SnGe$_2$O$_6$ (space group #136) | r²SCAN | conventional cell volume (18 atoms) 183.6 Å³
NASICON-type Na$_3$Sc$_2$(PO$_4$)$_3$ (space group #9) | HSE | conventional cell volume 1021 Å³ | number of formula units Z 4
LaGa$_2$H (space group #156) | GGA-PBE | conventional cell volume 72.24 Å³ | number of atoms in the cell 4
Ti$_2$Ge$_2$Te$_7$ (space group #12) | GGA-PBEsol | conventional cell volume 632.7 Å³ | number of formula units Z 2
W3NbSe8 (space group P-6m2) | r²SCAN+D3(BJ) | conventional cell volume 250.6 Å³ | number of formula units Z 1 | volume per atom 20.88 Å³
LaAu$_2$GeSi (space group #107) | HISS | conventional cell volume (Z = 2) 199.9 Å³ | volume per atom 19.99 Å³
Ti$_3$MoRu$_2$ (space group #123) | r²SCAN | conventional cell volume (6 atoms) 89.07 Å³
CuV2O6 (space group I4122) | r²SCAN+U | conventional cell volume 1201 Å³ | number of formula units Z 4 | volume per atom 33.36 Å³
Zr$_3$V$_2$S$_2$Se$_8$ (space group #156) | PBE+D3(BJ) | conventional cell volume (15 atoms) 322.3 Å³ | volume per atom 21.49 Å³
FrTl5I6 (space group C2/m) | r²SCAN+rVV10 | conventional cell volume (Z = 2) 1070 Å³
Co2Pd (space group P-3m1) | GGA-PBE | conventional cell volume 37.72 Å³ | number of atoms in the cell 3
Zr$_4$IrRh$_2$Co (space group #6) | GGA-PBEsol | conventional cell volume (8 atoms) 138.1 Å³
CdNi$_5$ (space group #189) | GGA-PBEsol | conventional cell volume (6 atoms) 71.04 Å³
Mo6SnSi (space group P4/mmm) | rMS-RPBEl | conventional cell volume (8 atoms) 125.4 Å³
Lu$_6$FeV$_5$O$_{24}$ (space group #119) | r²SCAN+U | conventional cell volume (72 atoms) 917.3 Å³
ScZr2N3 (space group P-3m1) | SOGGA | conventional cell volume 69.15 Å³ | number of formula units Z 1
A15 Nb$_3$Te | vdW-DF3-opt1 | conventional cell volume 144.5 Å³ | number of atoms in the cell 8 | volume per atom 18.06 Å³
Zn2PbSeS3 (space group Cm) | LDA | conventional cell volume (14 atoms) 309.9 Å³
ScGa$_2$ (space group #191) | BEEF-vdW | conventional cell volume (3 atoms) 53.78 Å³
NbMo (space group #129) | PET-OMAD-S (machine-learned potential) | conventional cell volume (8 atoms) 130.5 Å³
WRu$_2$Al (space group #225) | AM05 | conventional cell volume (16 atoms) 224.2 Å³
ScTa5C6 (space group C2/m) | r²SCAN | conventional cell volume (Z = 2) 269.3 Å³
RuVO4 (space group I41md) | r²SCAN | conventional cell volume 241.9 Å³ | number of atoms in the cell 24 | volume per atom 10.08 Å³
MgAl$_2$Si$_2$ (space group #164) | r²SCAN | conventional cell volume 95.40 Å³ | number of formula units Z 1
Cs$_3$TaO$_8$ (space group #121) | MACE-MPA-0 (machine-learned potential) | conventional cell volume 479.6 Å³ | number of formula units Z 2 | volume per atom 19.98 Å³
NaBi$_3$ (space group #47) | r²SCAN | conventional cell volume 127.1 Å³ | number of formula units Z 1
Heusler Au$_2$MnIn | r²SCAN | conventional cell volume 288.0 Å³ | number of atoms in the cell 16
GST124 (GeSb$_2$Te$_4$) (space group #119) | MACE-MPA-0 (machine-learned potential) | conventional cell volume 449.3 Å³ | number of atoms in the cell 14
NpGe$_2$ (space group #15) | r²SCAN | conventional cell volume 264.6 Å³ | number of formula units Z 4
Hf$_3$TiRh$_2$ (space group #99) | PET-MAD-S 1.6 (machine-learned potential) | conventional cell volume 107.1 Å³ | number of formula units Z 1
ScGaN$_2$ (space group #129) | M06-SX | conventional cell volume (8 atoms) 84.23 Å³
PbSi7 (space group Cmm2) | GFN1-xTB (tight binding) | conventional cell volume (Z = 2) 406.3 Å³